Q: What does r2SCAN with HSE06 band edges give for Si on Al's site in AgHg2AlS4 (space group I-42m)?
A: The transition level above valence band (+1/0) is 1.56 eV and the transition level below conduction band (+1/0) is 0.01 eV.

Q: What does r2SCAN meta-GGA give for N2 Nb1 Zr1 (space group Pbcm, no. 57)?
A: The mean Bader basin volume (Zr) is 11.3 Å³, the mean Bader basin volume (Nb) is 12.2 Å³ and the mean Bader basin volume (N) is 10.9 Å³.

Task: estimate the r2SCAN meta-GGA result for a neutral vacant indium site in Ag2 F7 In1 Mg1 (space group Imma, no. 74) (under indium-rich conditions).
Answer: unrelaxed formation energy 12.11 eV and change of net moment 3 μB

Task: estimate the SCAN+rVV10 result for the (001) surface of ScSbO4 (space group P21/c) (10.5 Å film).
Answer: computed smallest direct gap 2.613 eV

Task: estimate the r2SCAN+rVV10 result for Hf1 S2 (space group R-3m, no. 166).
Answer: quadrupole coupling size (S) 0.860 MHz and highest NQR line (S) 0.430 MHz

Q: What does r2SCAN+rVV10 give for H4 O4 P2 Zn1 (space group Pmma, no. 51) (remark: without LO-TO splitting)?
A: The highest zone-center phonon is 2457 cm⁻¹.

Q: What does r2SCAN meta-GGA give for C3 Sc8 Se2 (space group C2/m, no. 12)?
A: The field gradient Vzz (Se) is 4.36 ×10²¹ V/m² and the field gradient's asymmetry (Se) is 0.95.

Q: What does r2SCAN meta-GGA give for Ga2 S2 Se1 (space group Imm2, no. 44)?
A: The field gradient Vzz (S) is -10.5 ×10²¹ V/m², the field gradient's asymmetry (S) is 0.01, the quadrupole coupling size (S) is 17.6 MHz and the highest NQR line (S) is 8.79 MHz.

Q: What does HSE06 hybrid DFT give for Al1 Ga1 Mg1 Se3 Te1 (space group P1, no. 1)?
A: The computed widest gap near the Fermi level is 2.765 eV and the computed gap between filled and empty levels is 2.765 eV.

Task: estimate the r2SCAN meta-GGA result for Au1 N4 Sc1 W2 (space group R-3m, no. 166).
Answer: density 12.26 g/cm³, cohesive energy 6.12 eV/atom and states at Fermi level 0.23 per eV per atom

Q: What does r2SCAN meta-GGA give for Co1 Cu2 Sc3 (space group P4/mmm, no. 123)?
A: The bulk modulus is 97 GPa.

Task: estimate the r2SCAN meta-GGA result for La1 Lu1 O3 (space group R-3, no. 148).
Answer: mean on site force constant (La) 196 N/m, mean on site force constant (Lu) 240 N/m and mean on site force constant (O) 140 N/m

Q: What does SevenNet-l3i5 (machine-learned potential) give for Ag1 Al4 Ni1 (space group P4/mmm, no. 123)?
A: The bulk modulus is 92 GPa.

Q: What does r2SCAN+U give for Cr1 K1 O8 S2 (space group P-3, no. 147) (for T = 300 K)?
A: The lattice thermal conductivity within one 100 nm grain (c) is 0.60 W/(m K).

Task: estimate the r2SCAN+rVV10 result for Li2PbSnCl8 (space group P-1).
Answer: energy above hull 64 meV/atom, cohesive energy 3.23 eV/atom, density 3.43 g/cm³ and formation energy with spin-orbit coupling -1.510 eV/atom

Task: estimate the r2SCAN meta-GGA result for Ga1 O5 Sr1 Ta1 (space group C2/c, no. 15) (for T = 300 K).
Answer: lattice thermal conductivity within one 100 nm grain (a) 3.2 W/(m K), lattice thermal conductivity within one 100 nm grain (b) 2.3 W/(m K) and lattice thermal conductivity within one 100 nm grain (c) 3.2 W/(m K)